Simulation summary

When orthorhombic perovskite NaOsO3 is calculated with rev-vdW-DF2, the elastic constant C33 is 254 GPa, the elastic constant C44 is 66.0 GPa and the elastic constant C66 is 72.6 GPa.

We ran r²SCAN on Pt7Sn in Fm-3m and found that its nearest neighbours (Pt–Pt) is 2.82 Å and its nearest neighbours (Pt–Sn) is 2.82 Å.